Simulation summary

KCo2In9 (space group P6/mmm) was studied in r2SCAN meta-GGA, where its ε″ (interband, 3 eV) equals 17 and its ε″ (interband, 5 eV) equals 5.6. Within anisotropic Eliashberg theory in r2SCAN, MgZr3 (space group No. 221) is found to have a r2SCAN superconducting critical temperature from the anisotropic Eliashberg equations of 2.0 K. Within r2SCAN meta-GGA, LaMg2Sn2 (space group No. 123) is found to have a dip position in the reflection spectrum of 430 nm and a R_min at the reflectivity dip of 48 %. Within r2SCAN+U, NaTlPuCl6 (space group No. 163) is found to have an energy above the convex hull of 8 meV/atom and a density of 3.89 g/cc. La3InGa3 (space group No. 12) was studied in r2SCAN meta-GGA, where its mean atoms-in-molecules (AIM) charge on La equals 1.24 e, its mean atoms-in-molecules (AIM) charge on In equals -0.51 e and its mean atoms-in-molecules (AIM) charge on Ga equals -1.07 e. Cs3Tb3NpS8 (space group No. 166) was studied in HSE06 hybrid DFT (remark: 4f levels left out), where its calculated direct gap Eg^dir equals 2.92 eV. Within r2SCAN meta-GGA, LaYPd4 (space group No. 63) is found to have an ε″ (interband, 0.5 eV) of 47, an ε″ (interband, 0.75 eV) of 44, an ε″ (interband, 1 eV) of 33, an ε″ (interband, 1.25 eV) of 20, an ε″ (interband, 1.5 eV) of 14 and an ε″ (interband, 2 eV) of 15. Within r2SCAN meta-GGA, EuHBr (space group P4/nmm) (at 300 K) is found to have a median mean free path of heat carriers of 12 nm, a median velocity of the phonons responsible for heat conduction of 1.6 km/s and a median lifetime of the phonons responsible for heat conduction of 7.5 ps. La2NiN (space group Cmcm) was studied in r2SCAN meta-GGA, where its elastic stiffness C11 equals 138 GPa, its elastic stiffness C12 equals 56.8 GPa, its elastic stiffness C13 equals 51.2 GPa, its elastic stiffness C22 equals 126 GPa, its elastic stiffness C23 equals 59.2 GPa and its elastic stiffness C33 equals 137 GPa. Within MACE-MPA-0 (machine-learned potential), CuGaSnTe4 (space group I-4) is found to have a ΔHf of -0.25 eV atom⁻¹. MgZrS2 (space group P63/mmc) was studied in DFT (PBEsol), where its bulk modulus equals 109 GPa. F-43m AlAs(100) on Fm-3m AgCl(100), fit 2 was studied in r2SCAN+rVV10, where its interface separation energy equals 1.14 J/m2, its minimum distance across the interface d_min equals 2.37 angstrom and its dipole-induced potential shift at the interface equals 1.38 eV. Within r2SCAN+rVV10, the (100) surface of In2Al3Sb5 (space group I-4m2) is found to have a surface energy σ of 0.67 J/m2. Within r2SCAN meta-GGA, FePd5Au4 (space group P4/mmm) is found to have a Fermi-level density of states g(EF) in the presence of SOC of 0.52 per eV per atom. Within r2SCAN meta-GGA, MnAl3Ge (space group No. 216) is found to have a V/N of 15.6 Å^3/atom. Na2LaTcN4 (space group No. 31) was studied in r2SCAN meta-GGA, where its electron occupation of the 2p subshell per nitrogen atom equals 4.0 and its occupied N 2p band center relative to the valence band maximum equals -1.93 eV. Within r2SCAN+U, SrNbV2O8 (space group No. 164) is found to have an ωp of 1.45 eV, a root mean square (RMS) electron velocity on the Fermi surface of 2.85 ×10⁵ m/s, a ρλ of 69.4 ×10⁻¹⁶ Ω m², a minimum plasma frequency of 0.30 eV, a ħω_p (max) of 1.76 eV and a product of bulk resistivity and mean free path (ρ0λ) along the optimal axis of 46.8 ×10⁻¹⁶ Ω m². Mg(0001) on BN(0001) (layered boron nitride structure) was studied in r2SCAN+rVV10, where its interface spacing equals 4.13 angstrom. Within r2SCAN+U, FrUBr6 (space group No. 166) is found to have a net spin moment of 0.00 μB/atom. ZnMnGa4Se8 (space group No. 81) (at 300 K) was studied in r2SCAN+rVV10, where its κL ∥ a (within one 100 nm grain) equals 3.1 W m-1 K-1, its lattice contribution to the thermal conductivity along b within one grain of size 100 nm equals 3.1 W m-1 K-1 and its κL ∥ c (within one 100 nm grain) equals 3.9 W m-1 K-1. ScAgSe2 (space group No. 113) was studied in TM, where its ΔHf equals -1.09 eV atom⁻¹. BaNi2Bi2 (space group No. 139) was studied in r2SCAN meta-GGA, where its ωp equals 3.69 eV, its root mean square (RMS) electron velocity on the Fermi surface equals 4.87 ×10⁵ m/s, its ρλ equals 18.0 ×10⁻¹⁶ Ω m², its minimum plasma frequency equals 2.98 eV, its ħω_p (max) equals 3.99 eV and its product of bulk resistivity and mean free path (ρ0λ) along the optimal axis equals 15.7 ×10⁻¹⁶ Ω m². Within r2SCAN with HSE06 band edges, Be vacancy in MgBeSn2P4 (space group I-4) (in the growth that favours it most) is found to have a midgap formation energy of 2.01 eV. CaMg30MnO32 (space group No. 123) was studied in r2SCAN+U, where its electron effective mass m* equals 0.37 m₀. BaLa2ZnS5 (space group No. 140) (at 600 K) was studied in r2SCAN meta-GGA, where its median mean free path of heat carriers equals 9.4 nm, its median velocity of the phonons responsible for heat conduction equals 2.4 km/s and its median lifetime of the phonons responsible for heat conduction equals 3.1 ps. Within AM05, Au4Ga3Sb3 (space group No. 156) is found to have a DOS near EF (about ±0.4 eV) of 0.361 states/eV per atom. Ba2PtSi (space group No. 11) was studied in r2SCAN meta-GGA, where its nearest-neighbour bond length d(Pt–Si) equals 2.42 angstrom and its nearest-neighbour bond length d(Ba–Pt) equals 3.22 angstrom. Na2U2ZrS6 (space group No. 12) was studied in r2SCAN meta-GGA, where its electron occupation of the 6d subshell per uranium atom equals 2.1, its electron occupation of the 5f subshell per uranium atom equals 3.0, its centre of gravity of the occupied U 5f states with respect to the Fermi energy equals -0.78 eV, its electron occupation of the 4d subshell per zirconium atom equals 2.6, its electron occupation of the 3p subshell per sulfur atom equals 4.7 and its centre of gravity of the occupied S 3p states with respect to the Fermi energy equals -3.87 eV. Within r2SCAN meta-GGA, Y2RhB10 (space group No. 55) is found to have a mean Y Bader volume of 14.1 Å3, a mean Rh Bader volume of 16.4 Å3 and a mean B Bader volume of 8.8 Å3. Cs4NaCr3Br12 (space group No. 229) was studied in HSE06 hybrid DFT, where its calculated bandgap energy equals 0.00 eV. Within r2SCAN meta-GGA, V3Te4 (space group No. 12) is found to have a spontaneous magnetization of 0.48 T and a spin polarisation P(EF) of 98 %. LaBS3O12 (space group No. 15) was studied in HSE06 hybrid DFT, where its calculated direct gap Eg^dir equals 7.57 eV and its calculated band-gap energy (incl. SOC) equals 7.48 eV.